Within DFT-r2SCAN, brannerite-type ZnV2O6 (space group C2/m) is found to have a unit cell volume (18 atoms) of 200.5 Å³.
Within DFT-r2SCAN, Cu1 La1 S3 Sn1 (space group #11) is found to have a unit cell volume of 287.3 Å³, a number of atoms in the cell of 12 and a volume per atom of 23.94 Å³.
La1 Lu1 O6 Sc2 (space group #156) was studied in DFT-PBEsol, where its unit cell volume (10 atoms) equals 125.9 Å³ and its volume per atom equals 12.59 Å³.
Within DFT-r2SCAN, diiron phosphide (Fe2P) (space group #140) is found to have a unit cell volume of 130.9 Å³ and a number of formula units Z of 4.
Within PBE+U, Ba2 Gd1 Mo1 O6 (space group #2) is found to have a unit cell volume of 155.2 Å³ and a number of atoms in the cell of 10.
Within DFT (LDA), SnTe2 (space group Fdd2) is found to have a unit cell volume (Z = 24) of 2820 Å³.
Within PET-OMat-S (machine-learned potential), Hf2PtNiSn2 (space group R3m) is found to have a unit cell volume (hexagonal axes, Z = 3) of 366.8 Å³.
cubic rhenium trioxide was studied in DFT-HSE06, where its unit cell volume (4 atoms) equals 51.81 Å³.
Zr6AgAu2 (space group Fmmm) was studied in DFT-r2SCAN, where its unit cell volume equals 762.8 Å³, its number of atoms in the cell equals 36 and its volume per atom equals 21.19 Å³.
Bi1 In1 S2 (space group #13) was studied in PET-OMat-S (machine-learned potential), where its unit cell volume (Z = 2) equals 211.5 Å³.
Within rev-vdW-DF2, Hg5 O3 (space group #5) is found to have a unit cell volume (16 atoms) of 303.8 Å³.
Bi1 C2 Ti3 (space group #194) was studied in DFT-r2SCAN, where its unit cell volume (Z = 2) equals 167.2 Å³ and its volume per atom equals 13.93 Å³.
Within DFT-PBE, cubic tricobalt tetroxide is found to have a unit cell volume of 530.3 Å³, a number of formula units Z of 8 and a volume per atom of 9.469 Å³.
Within r2SCAN+U, B1 Fe2 O12 Te4 (space group #24) is found to have a unit cell volume (Z = 4) of 1185 Å³.
Cl2 Nb1 Se2 Ta1 (space group #31) was studied in optB86b-vdW, where its unit cell volume equals 250.9 Å³ and its number of formula units Z equals 2.
Within EAM (force field), Co4 Ni1 Pt4 (space group #139) is found to have a unit cell volume of 226.9 Å³ and a number of formula units Z of 2.
Cl4 Fe1 Tl1 (space group #8) was studied in r2SCAN+U+rVV10, where its unit cell volume (Z = 4) equals 640.8 Å³ and its volume per atom equals 26.70 Å³.
Within MACE-MPA-0 (machine-learned potential), Mg3TiCo2Rh2 (space group P-4m2) is found to have a unit cell volume of 115.3 Å³ and a number of atoms in the cell of 8.
Ag1 Au1 Cd6 (space group #166) was studied in PET-OMAD-S (machine-learned potential), where its unit cell volume (hexagonal axes, Z = 3) equals 459.0 Å³.
Within DFT-r2SCAN, Ba2 Ca1 N6 Re2 (space group #12) is found to have a unit cell volume (22 atoms) of 407.7 Å³ and a volume per atom of 18.53 Å³.
Within DFT-r2SCAN, In2AlO4 (space group C2/m) is found to have a unit cell volume of 435.7 Å³, a number of formula units Z of 4 and a volume per atom of 15.56 Å³.
Within DFT-r2SCAN, Nb1 Sn1 Ta3 (space group #129) is found to have a unit cell volume of 188.7 Å³ and a number of atoms in the cell of 10.
Within DFT-r2SCAN, K1 O5 Sn1 V1 (space group #15) is found to have a unit cell volume (Z = 4) of 454.4 Å³.
Ba1 Pd1 Tl1 (space group #57) was studied in DFT-r2SCAN, where its unit cell volume (12 atoms) equals 344.6 Å³.
Bi1 Cu2 In1 Ni2 (space group #187) was studied in DFT-r2SCAN, where its unit cell volume equals 90.89 Å³ and its number of atoms in the cell equals 6.
Sb2 Se5 Sn2 (space group #8) was studied in DFT-PBEsol, where its unit cell volume equals 492.4 Å³ and its number of atoms in the cell equals 18.
Ga1 Pd4 (space group #65) was studied in DFT-r2SCAN, where its unit cell volume (Z = 2) equals 158.0 Å³.
N4 Sc2 Zn1 Zr1 (space group #82) was studied in r2SCAN+D3(BJ), where its unit cell volume (16 atoms) equals 223.0 Å³.
Within DFT-PBEsol, CuAsTe2 (space group R-3m) is found to have a unit cell volume (hexagonal axes, 12 atoms) of 267.0 Å³.
N2 Nb1 Zr1 (space group #123) was studied in LAK (remark: doubtful: the pseudopotential, basis or grid may have caused an error), where its unit cell volume equals 47.42 Å³ and its number of formula units Z equals 1.
Within DFT-PBEsol, La1 O1 Te1 (space group #64) is found to have a unit cell volume (24 atoms) of 549.4 Å³.
S4 Sb1 Tl3 (space group #217) was studied in r2SCAN+rVV10, where its unit cell volume (Z = 2) equals 450.7 Å³.